DFT results

CoRh5Pt6 (Immm) by r2SCAN meta-GGA -> energy above hull (E_hull) 18 meV atom⁻¹, E_coh 5.55 eV atom⁻¹, D(E_F) 1.25 per eV per atom, Sommerfeld parameter γ from the bare DOS at E_F 35.5 mJ/(mol K²), theoretical density 16.76 g/cm³, heat of formation with spin-orbit effects included -0.048 eV atom⁻¹
Al4ZrSc5 (P4/mmm, tetragonal) by r2SCAN meta-GGA -> energy above hull (E_hull) 49 meV atom⁻¹, E_coh 4.40 eV atom⁻¹, D(E_F) 0.60 per eV per atom, Sommerfeld parameter γ from the bare DOS at E_F 14.2 mJ/(mol K²), theoretical density 3.49 g/cm³
Sc3SiSe2 (C2/c) by r2SCAN meta-GGA -> energy above hull (E_hull) 0.0 meV atom⁻¹, E_coh 5.18 eV atom⁻¹, D(E_F) 0.31 per eV per atom, Sommerfeld parameter γ from the bare DOS at E_F 4.44 mJ/(mol K²), theoretical density 4.33 g/cm³
Co13Y3B2 (P6/mmm, hexagonal) by r2SCAN meta-GGA -> energy above hull (E_hull) 52 meV atom⁻¹, E_coh 4.95 eV atom⁻¹, D(E_F) 0.91 per eV per atom, Sommerfeld parameter γ from the bare DOS at E_F 38.5 mJ/(mol K²), theoretical density 7.60 g/cm³
CaLa3Ag4 (P4/mmm) by r2SCAN meta-GGA -> energy above hull (E_hull) 11 meV atom⁻¹, E_coh 3.44 eV atom⁻¹, D(E_F) 0.80 per eV per atom, Sommerfeld parameter γ from the bare DOS at E_F 15.04 mJ/(mol K²), theoretical density 6.81 g/cm³
In7Pd2Eu (I4/mmm, tetragonal) by r2SCAN meta-GGA -> energy above hull (E_hull) 7 meV atom⁻¹, E_coh 3.22 eV atom⁻¹, D(E_F) 0.35 per eV per atom, Sommerfeld parameter γ from the bare DOS at E_F 8.3 mJ/(mol K²), theoretical density 8.30 g/cm³
Ni3Zr2Ge (P63/mmc, hexagonal) by r2SCAN meta-GGA -> energy above hull (E_hull) 100 meV atom⁻¹, E_coh 5.42 eV atom⁻¹, D(E_F) 0.77 per eV per atom, Sommerfeld parameter γ from the bare DOS at E_F 10.80 mJ/(mol K²), theoretical density 8.31 g/cm³
Ga3RuSc3Ge2 (P-62m, hexagonal) by r2SCAN meta-GGA -> energy above hull (E_hull) 0.0 meV atom⁻¹, E_coh 4.62 eV atom⁻¹, D(E_F) 0.25 per eV per atom, Sommerfeld parameter γ from the bare DOS at E_F 5.22 mJ/(mol K²), theoretical density 6.28 g/cm³
GaCu15 (P4/mmm, tetragonal) by r2SCAN meta-GGA -> energy above hull (E_hull) 5 meV atom⁻¹, E_coh 3.85 eV atom⁻¹, D(E_F) 0.31 per eV per atom, Sommerfeld parameter γ from the bare DOS at E_F 11.8 mJ/(mol K²), theoretical density 9.14 g/cm³
U3CaP4 (Cmmm, orthorhombic) by r2SCAN meta-GGA -> energy above hull (E_hull) 2 meV atom⁻¹, E_coh 5.35 eV atom⁻¹, D(E_F) 0.74 per eV per atom, Sommerfeld parameter γ from the bare DOS at E_F 13.92 mJ/(mol K²), theoretical density 7.74 g/cm³, heat of formation with spin-orbit effects included -1.362 eV atom⁻¹
Ca3Ce2UAs6 (C2/m) by r²SCAN+rVV10 -> energy above hull (E_hull) 3 meV atom⁻¹, E_coh 4.76 eV atom⁻¹, D(E_F) 0.89 per eV per atom, Sommerfeld parameter γ from the bare DOS at E_F 25.1 mJ/(mol K²), theoretical density 5.74 g/cm³, heat of formation with spin-orbit effects included -1.457 eV atom⁻¹
Ir2SrSi2 (P4/nmm, tetragonal) by r2SCAN meta-GGA -> energy above hull (E_hull) 81 meV atom⁻¹, E_coh 5.96 eV atom⁻¹, D(E_F) 0.40 per eV per atom, Sommerfeld parameter γ from the bare DOS at E_F 4.75 mJ/(mol K²), theoretical density 9.96 g/cm³, heat of formation with spin-orbit effects included -0.870 eV atom⁻¹
Zn4RhNiLa2 (Amm2, orthorhombic) by r2SCAN meta-GGA -> energy above hull (E_hull) 12 meV atom⁻¹, E_coh 3.48 eV atom⁻¹, D(E_F) 0.48 per eV per atom, Sommerfeld parameter γ from the bare DOS at E_F 9.04 mJ/(mol K²), theoretical density 7.65 g/cm³
Cs3PbBi2 (Ibam) by r²SCAN+rVV10 -> energy above hull (E_hull) 84 meV atom⁻¹, E_coh 2.20 eV atom⁻¹, D(E_F) 0.51 per eV per atom, Sommerfeld parameter γ from the bare DOS at E_F 7.20 mJ/(mol K²), theoretical density 5.65 g/cm³, heat of formation with spin-orbit effects included -0.460 eV atom⁻¹
Ga2CaSb2 (P63/mmc, hexagonal) by r²SCAN+rVV10 -> energy above hull (E_hull) 13 meV atom⁻¹, E_coh 3.32 eV atom⁻¹, D(E_F) 0.03 per eV per atom, Sommerfeld parameter γ from the bare DOS at E_F 0.40 mJ/(mol K²), theoretical density 5.11 g/cm³, heat of formation with spin-orbit effects included -0.543 eV atom⁻¹
Zn5Pt4Ni (P4/mmm, tetragonal) by r2SCAN meta-GGA -> energy above hull (E_hull) 14 meV atom⁻¹, E_coh 4.02 eV atom⁻¹, D(E_F) 0.24 per eV per atom, Sommerfeld parameter γ from the bare DOS at E_F 5.6 mJ/(mol K²), theoretical density 14.19 g/cm³, heat of formation with spin-orbit effects included -0.521 eV atom⁻¹